First-principles data

## cesium platinum iodide (Cs2PtI6) [No. 225]
r²SCAN+rVV10 results
unit cell volume (36 atoms): 1454 Å³
volume per atom: 40.40 Å³

## strontium cerium oxide (SrCeO3) [No. 156]
MACE-MPA-0 (machine-learned potential) results
unit cell volume: 78.58 Å³
number of formula units Z: 1

## Mg3HgZn3O7 [R3m]
DFT-r2SCAN results
unit cell volume (hexagonal axes, Z = 3): 525.8 Å³

## BaLa8 [C2/m]
r²SCAN+rVV10 results
unit cell volume: 2090 Å³
number of formula units Z: 6
volume per atom: 38.70 Å³